K2Mn3Fe2O10 [C2/m, monoclinic] by r2SCAN+U → volume of the unit cell (Z = 2) 470.6 Å³, volume per atom 13.84 Å³
NiPtAg6Cu8 [Pm, monoclinic] by GGA-PBEsol → volume of the unit cell (16 atoms) 218.1 Å³
In2AlSb3 [Fmmm, orthorhombic] by SevenNet-l3i5 (machine-learned potential) → volume of the unit cell (Z = 4) 655.8 Å³
Ni4AgSe8 [F-43m, cubic] by PET-OMat-S (machine-learned potential) → volume of the unit cell (Z = 4) 1077 Å³
La3Ac2Ni6Si6 [I4/mmm, tetragonal] by r2SCAN+rVV10 → volume of the unit cell (34 atoms) 655.9 Å³, volume per atom 19.29 Å³
ordered CdAs0.5P0.5 [P212121, orthorhombic] by r2SCAN+rVV10 → volume of the unit cell 358.1 Å³, number of atoms in the cell 16
Cd2SnGeP4 [I-4, tetragonal] by r2SCAN+rVV10 → volume of the unit cell (16 atoms) 378.9 Å³, volume per atom 23.68 Å³
Ag3HgCl6 [P21/c, monoclinic] by r2SCAN+rVV10 → volume of the unit cell (20 atoms) 455.4 Å³
Au6Si [P4/mmm, tetragonal] by DFT-LDA → volume of the unit cell (Z = 1) 118.0 Å³, volume per atom 16.86 Å³
V2P5O16 [P2/c, monoclinic] by r2SCAN+U → volume of the unit cell (46 atoms) 638.0 Å³, volume per atom 13.87 Å³
fluorite-type platinum dialuminide [Fm-3m, cubic] by HSE06 hybrid DFT → volume of the unit cell 205.7 Å³, number of formula units Z 4
Ta2MoAu [Fm-3m] by BEEF-vdW → volume of the unit cell (Z = 4) 281.3 Å³, volume per atom 17.58 Å³
Rb3Tl3CoBr8 [R-3m, rhombohedral] by r2SCAN+U+rVV10 → volume of the unit cell (hexagonal axes) 1733 Å³, number of atoms in the cell 45
AlB5N5P [P3m1] by DFT-LDA → volume of the unit cell 117.0 Å³, number of formula units Z 1
Cu3Ti-type Cu3Sn by GGA-PBEsol → volume of the unit cell (Z = 2) 110.8 Å³, volume per atom 13.85 Å³
Lu7HfV8O24 [Pm, monoclinic] by r2SCAN meta-GGA → volume of the unit cell (Z = 1) 433.6 Å³
VPdS2 [P-6m2, hexagonal] by LDA+SOC → volume of the unit cell (4 atoms) 59.31 Å³
CaRhNiGa2 [I-4m2] by GGA-PBEsol → volume of the unit cell (Z = 2) 169.6 Å³, volume per atom 16.96 Å³
Bi(C2O4)F [C2/m, monoclinic] by r2SCAN meta-GGA → volume of the unit cell (Z = 4) 438.4 Å³
cubic gallium nitride by r2SCANh → volume of the unit cell (8 atoms) 90.32 Å³
RbNa2AgO2 [Pnnm, orthorhombic] by LDA+U → volume of the unit cell 212.9 Å³, number of formula units Z 2, volume per atom 17.74 Å³
MgFe2F6 [C2/m, monoclinic] by GGA-PBE → volume of the unit cell (Z = 2) 210.6 Å³
ScSbSe3 [P21/m, monoclinic] by HSE06+D3 → volume of the unit cell (Z = 2) 265.8 Å³
FeCo2Ge2As4 [P21/c, monoclinic] by r2SCAN meta-GGA → volume of the unit cell 282.8 Å³, number of formula units Z 2
LaSc2NC2 [P-3m1] by GGA-PBEsol → volume of the unit cell 84.24 Å³, number of formula units Z 1
Sc2B3C [Pmm2, orthorhombic] by r2SCAN meta-GGA → volume of the unit cell 56.70 Å³, number of atoms in the cell 6
GaAlSb2 [P3m1, trigonal] by MACE-MPA-0 (machine-learned potential) → volume of the unit cell 119.4 Å³, number of formula units Z 1, volume per atom 29.86 Å³
Sn2WS5Se [P3m1, trigonal] by optB88-vdW → volume of the unit cell (9 atoms) 199.7 Å³, volume per atom 22.19 Å³
A15 Ta3Sb by GGA-PBE → volume of the unit cell 148.5 Å³, number of atoms in the cell 8
GeTe2 [P-3m1] by rev-vdW-DF2 → volume of the unit cell 83.34 Å³, number of atoms in the cell 3
Cd2Zn2S3Te [R3m, rhombohedral] by Stillinger-Weber (force field) → volume of the unit cell (hexagonal axes) 577.1 Å³, number of formula units Z 3, volume per atom 24.05 Å³
Pb4C3Ge [P-4m2] by PET-OMAD-S (machine-learned potential) → volume of the unit cell 169.5 Å³, number of atoms in the cell 8, volume per atom 21.19 Å³